Computed values

Within r2SCAN, tetragonal LaIrC2 [P41] is found to have a cell volume (Z = 4) of 244.5 Å³ and a volume per atom of 15.28 Å³.
monoclinic Cs2Pb2S3 [Cm] was studied in r2SCAN, where its cell volume (14 atoms) equals 538.7 Å³ and its volume per atom equals 38.48 Å³.
Hf4ZrS10 [C2/m] was studied in PBE+D3(BJ), where its cell volume equals 647.2 Å³ and its number of formula units Z equals 2.
trigonal Co6PtGe4 [P3m1] was studied in optB86b-vdW, where its cell volume equals 143.9 Å³ and its number of formula units Z equals 1.
Within r2SCAN, tetragonal Zr4CN [I41md] is found to have a cell volume of 399.6 Å³ and a number of formula units Z of 4.
Within r2SCAN, monoclinic Eu2IrGa3 [Cm] is found to have a cell volume of 258.1 Å³ and a number of formula units Z of 2.
rhombohedral Ca2AuP [R3m] was studied in r²SCAN+D4, where its cell volume (hexagonal axes, Z = 3) equals 320.9 Å³.
orthorhombic SnSi2 [Fddd] was studied in PET-OMat-S (machine-learned potential), where its cell volume (24 atoms) equals 601.9 Å³.
hexagonal RhNiP [P-62m] was studied in r2SCAN, where its cell volume (Z = 3) equals 106.5 Å³.
tetragonal Mo2IrCo [P4/mmm] was studied in PET-OMat-S (machine-learned potential), where its cell volume (4 atoms) equals 55.93 Å³ and its volume per atom equals 13.98 Å³.
Within r2SCAN, Rb3ScTe3 [C2/m] is found to have a cell volume (28 atoms) of 1296 Å³ and a volume per atom of 46.27 Å³.
Within r2SCAN, rhombohedral Hf4CN [R-3m] is found to have a cell volume (hexagonal axes) of 286.0 Å³ and a number of formula units Z of 3.